Computed values

Q: What does r2SCAN+rVV10 give for Sr2Au2BiSb in P-6m2?
A: The energy above hull is 6 meV/atom, the cohesive energy is 3.72 eV/atom, the states at Fermi level is 0.03 per eV per atom, the unenhanced Sommerfeld coefficient is 0.48 mJ/(mol K²), the density is 8.73 g/cm³ and the formation energy with spin-orbit coupling is -0.900 eV/atom.

Q: What does r2SCAN give for LaInGa in P3m1?
A: The energy above hull is 39 meV/atom, the cohesive energy is 3.76 eV/atom, the states at Fermi level is 0.49 per eV per atom, the unenhanced Sommerfeld coefficient is 3.45 mJ/(mol K²) and the density is 6.64 g/cm³.

Q: What does r2SCAN give for Sc4Mg3Hf in P4/mmm?
A: The energy above hull is 17 meV/atom, the cohesive energy is 3.47 eV/atom, the states at Fermi level is 0.81 per eV per atom, the unenhanced Sommerfeld coefficient is 15.28 mJ/(mol K²), the density is 3.82 g/cm³ and the formation energy with spin-orbit coupling is -0.017 eV/atom.

Task: estimate the r2SCAN result for Ag5HgSbO6 in P-31c.
Answer: energy above hull 0.0 meV/atom, cohesive energy 3.24 eV/atom, states at Fermi level 0.03 per eV per atom, unenhanced Sommerfeld coefficient 0.9 mJ/(mol K²), density 8.44 g/cm³ and formation energy with spin-orbit coupling -0.589 eV/atom

Task: estimate the r2SCAN result for MnCoRhGa in F-43m.
Answer: energy above hull 33 meV/atom, cohesive energy 4.50 eV/atom, states at Fermi level 0.26 per eV per atom, unenhanced Sommerfeld coefficient 2.48 mJ/(mol K²) and density 9.25 g/cm³

Q: What does r2SCAN give for La6Ni2Rh in P21/c?
A: The energy above hull is 51 meV/atom, the cohesive energy is 4.56 eV/atom, the states at Fermi level is 0.90 per eV per atom, the unenhanced Sommerfeld coefficient is 18.99 mJ/(mol K²) and the density is 6.53 g/cm³.

Q: What does r2SCAN give for LaYGe in Cm?
A: The energy above hull is 98 meV/atom, the cohesive energy is 4.68 eV/atom, the states at Fermi level is 0.34 per eV per atom, the unenhanced Sommerfeld coefficient is 2.40 mJ/(mol K²) and the density is 5.73 g/cm³.

Task: estimate the r2SCAN result for Pr4Y11S22 in C2/m.
Answer: energy above hull 0.0 meV/atom, states at Fermi level 0.07 per eV per atom, unenhanced Sommerfeld coefficient 5.9 mJ/(mol K²) and density 4.18 g/cm³

Q: What does r2SCAN give for MnCu5 in C2/m?
A: The energy above hull is 26 meV/atom, the cohesive energy is 3.79 eV/atom, the states at Fermi level is 0.35 per eV per atom, the unenhanced Sommerfeld coefficient is 4.98 mJ/(mol K²) and the density is 8.61 g/cm³.

Q: What does r2SCAN give for TiNi2Si3 in I4/mmm?
A: The energy above hull is 82 meV/atom, the cohesive energy is 5.20 eV/atom, the states at Fermi level is 0.40 per eV per atom, the unenhanced Sommerfeld coefficient is 5.64 mJ/(mol K²) and the density is 5.20 g/cm³.

Q: What does r2SCAN give for CuAu4Ge in C2/m?
A: The energy above hull is 103 meV/atom, the cohesive energy is 3.50 eV/atom, the states at Fermi level is 0.29 per eV per atom, the unenhanced Sommerfeld coefficient is 4.08 mJ/(mol K²), the density is 14.59 g/cm³ and the formation energy with spin-orbit coupling is 0.075 eV/atom.

Q: What does r2SCAN give for Sr2MgAg3Ge4 in P-4m2?
A: The energy above hull is 81 meV/atom, the cohesive energy is 3.28 eV/atom, the states at Fermi level is 0.37 per eV per atom, the unenhanced Sommerfeld coefficient is 8.8 mJ/(mol K²) and the density is 6.12 g/cm³.

Task: estimate the r2SCAN result for LaNi2Ir in R3m.
Answer: energy above hull 80 meV/atom, cohesive energy 5.47 eV/atom, states at Fermi level 0.65 per eV per atom, unenhanced Sommerfeld coefficient 6.16 mJ/(mol K²), density 9.87 g/cm³ and formation energy with spin-orbit coupling -0.378 eV/atom

Task: estimate the r2SCAN result for Ca3MgAg8 in R3m.
Answer: energy above hull 34 meV/atom, cohesive energy 2.80 eV/atom, states at Fermi level 0.43 per eV per atom, unenhanced Sommerfeld coefficient 12.2 mJ/(mol K²) and density 6.55 g/cm³

Task: estimate the r2SCAN result for Zr4NbRu5 in P4/mmm.
Answer: energy above hull 23 meV/atom, cohesive energy 6.68 eV/atom, states at Fermi level 0.40 per eV per atom, unenhanced Sommerfeld coefficient 9.5 mJ/(mol K²) and density 9.43 g/cm³

Q: What does r2SCAN give for CaSc2Se3 in Immm?
A: The energy above hull is 67 meV/atom, the cohesive energy is 4.88 eV/atom, the states at Fermi level is 0.48 per eV per atom, the unenhanced Sommerfeld coefficient is 6.78 mJ/(mol K²) and the density is 4.63 g/cm³.